DFT results

r2SCAN + spin-orbit coupling gives Hf15SiO32 (P1) a valence spin splitting of 0.00 meV, a conduction spin splitting of 9 meV and a conduction spin splitting coefficient α of 0.09 eV Å.
DFT-r2SCAN predicts that Sr$_{2}$Cu$_{3}$O$_{2}$Se$_{2}$ (I4/mmm) has a plasma frequency of 1.26 eV, a rms Fermi velocity of 2.11 ×10⁵ m/s, a resistivity times mean free path of 72.1 ×10⁻¹⁶ Ω m², a lowest plasma frequency of 0.13 eV, a highest plasma frequency of 1.54 eV and a resistivity times mean free path along best axis of 48.3 ×10⁻¹⁶ Ω m².
DFT-r2SCAN predicts that MgZrRhTl (F$\bar{4}$3m) has a net magnetic moment of 0.00 μB per atom.
DFT-r2SCAN predicts that CaNiZn2 (Cmcm) has an absorption of a small sphere in water (400 to 700 nm) of 23 μm²/μm³ and an absorption of a small sphere in water (700 to 1350 nm) of 5.1 μm²/μm³.
DFT-r2SCAN gives FeCrN2 (I-42d) an interband ε2 (0.5 eV) of 41, an interband ε2 (0.75 eV) of 28, an interband ε2 (1 eV) of 15, an interband ε2 (1.25 eV) of 11, an interband ε2 (1.5 eV) of 10 and an interband ε2 (2 eV) of 12.
DFT-PBEsol predicts that CsInBiH (P3m1) has a lowest optical phonon at the zone centre (negative if imaginary) of 52.83 cm⁻¹.
r2SCAN+rVV10 predicts that alpha-zinc chloride has a mean electron effective mass of 0.44 electron masses.
DFT-PBEsol predicts that SnHfSi$_{2}$O$_{8}$ (Cmmm) has a static dielectric constant of 15.7.
r2SCAN+rVV10 gives rhombohedral IrLi2Cl6 (R-3) a magnetisation of 0.063 T and a spin polarisation at Fermi level of -100 %.
DFT-r2SCAN gives an Ir$_{2}$PtNiAl$_{4}$(110) slab (P4mm) (4.2 Å slab) a work function of 5.00 eV.
r2SCAN+U+rVV10 predicts that Mn$_{2}$AuBr$_{8}$ (C2/m) has a field gradient Vzz (Mn) of 4.73 ×10²¹ V/m², a field gradient's asymmetry (Mn) of 0.37, a quadrupole coupling size (Mn) of 37.8 MHz and a highest NQR line (Mn) of 11.0 MHz.
r2SCAN+U predicts that LiFeSi4O10 (P2/c) (remark: the magnetic order is undecided) has a net magnetic moment of 0.31 μB per atom.